With Boltzmann equation in r2SCAN+U, we obtain for Cr2P4O13 (P21/c) a coherence fraction κ_C/κ_L at 600 K (r2SCAN+U, BTE) of 49.31 % and a mean fractional linewidth ⟨Γ/ω⟩ at T = 600 K from the r2SCAN+U phonon Boltzmann equation of 3.89 %.